Simulation summary

- Ti3W (No. 225): DFT-r2SCAN N_3d(E_F) of Ti in states/(eV·Ti atom) 1.21, N_5d(E_F) of W in states/(eV·W atom) 0.88
- Pd5Au4 (C2/m): MS0 electronic density of states near the Fermi level (within about 0.2 eV) 1.049 states/eV per atom
- KMnScTe3 (No. 63): r2SCAN+rVV10 K-site V_zz -0.143 ×10²¹ V/m², K-site field-gradient asymmetry parameter 0.52, magnitude of e²qQ/h at the K site 0.208 MHz, highest K NQR frequency 0.109 MHz, Mn-site V_zz -1.84 ×10²¹ V/m², Mn-site field-gradient asymmetry parameter 0.73
- Ag2CdZrTe4 (No. 121): PET-OMat-S (machine-learned potential) (remark: without LO-TO splitting) highest-frequency Γ mode without LO–TO splitting 211 cm^-1
- La2Co2Al (No. 15): DFT-r2SCAN N_5d(E_F) of La in states/(eV·La atom) 0.53, N_4f(E_F) of La in states/(eV·La atom) 0.075, N_3d(E_F) of Co in states/(eV·Co atom) 0.70, N_3p(E_F) of Al in states/(eV·Al atom) 0.48
- Au2AgIn (No. 139): DFT-PBEsol electronic density of states near the Fermi level (within about 0.2 eV) 0.313 states/eV per atom, ⟨v_F⟩ 11.82 10⁵ m/s, Hill-averaged shear modulus G_H 22.21 GPa, Young's modulus (Voigt–Reuss–Hill average) 62.96 GPa, C11 147.5 GPa, C12 109.1 GPa
- CaMg4Si2 (No. 136): DFT-r2SCAN CIE L* 81, redness (a*) 0.00, CIELAB yellow-blue coordinate b* 2, C*_ab 2
- InAlAs2 (No. 160), point defect As(In), optimal growth conditions for forming the defect: r2SCAN+rVV10 with HSE06 band edges formation energy at the VBM for charge state +2 0.40 eV, formation energy at the VBM for charge state +1 0.68 eV, formation energy at the VBM for charge state 0 1.36 eV, formation energy at the VBM for charge state -1 3.09 eV, formation energy at the VBM for charge state -2 4.82 eV